DFT results

Crystal & Symmetry & Case & Theory & Remark & Result \\
\hline
MgZn2N2 & P-3m1 & - & HSE06+SOC & - & Seebeck coefficient S (undoped, DOS scattering, 900 K) -787 μV K⁻¹ \\
Zn2Sn2SiO8 & C2/m & - & PBEsol+D3(BJ) & - & cell volume per atom 11.5 Å³ per atom \\
LaYO$_3$ (100) [Pnma]/BaSnO$_3$ (110) [Pm$\bar{3}$m] stack & - & - & r2SCAN+rVV10 & - & interface separation energy 2.80 J/m²; minimum interfacial distance 2.08 Å; interface dipole -0.706 eV \\
ordered W$_{0.25}$Mo$_{0.75}$Se$_{0.75}$Te$_{1.25}$ & P3m1, no. 156 & +1.5% biaxial strain in the (0001) plane & rev-vdW-DF2 & - & lattice strain Δd/d$_0$ of the (0001) planes -0.736 % \\
Hf6InN & R-3 & - & r²SCAN & - & orbital-resolved DOS at E$_F$ for Hf 5d (eV⁻¹ per Hf atom) 0.86; orbital-resolved DOS at E$_F$ for In 5s (eV⁻¹ per In atom) 0.015; orbital-resolved DOS at E$_F$ for In 5p (eV⁻¹ per In atom) 0.15; orbital-resolved DOS at E$_F$ for N 2p (eV⁻¹ per N atom) 0.10 \\
Ag$_5$SbS$_4$ (010) [Cmc2$_1$]/BN (0001) [P6$_3$/mmc] stack & - & - & r2SCAN+rVV10 & - & interface separation energy 0.21 J/m²; minimum interfacial distance 3.26 Å; interface dipole 0.15 eV \\
Se-Te-Ge glass (28 at.% Te and 17 at.% Ge, balance Se) & - & - & r2SCAN+rVV10 & a learned potential made the glass; its conductivities tend to be high & 300 K min. thermal conductivity (Cahill-Pohl) 0.24 W/(m K); Cahill–Pohl κ$_{min}$(T → ∞) 0.24 W/(m K); P-wave velocity V$_P$ 2.12 km/s; transverse sound velocity v$_t$ 1.16 km/s \\
ordered GaSb$_{0.5}$P$_{0.5}$ & I$\bar{4}$2d, no. 122 & hole trapped by its own lattice distortion & r²SCAN & no self-trapped carrier was found & self-trapping energy 0.00 eV \\